HSE06 predicts that MgCd2BeSSe3 (Pm) (remark: without LO-TO splitting) has a highest phonon wavenumber at q = 0 (without LO–TO splitting) of 445 1/cm. r2SCAN predicts that Pt3Ge (I4/mcm) (remark: has imaginary modes; without LO-TO splitting) has a highest phonon wavenumber at q = 0 (without LO–TO splitting) of 245 1/cm.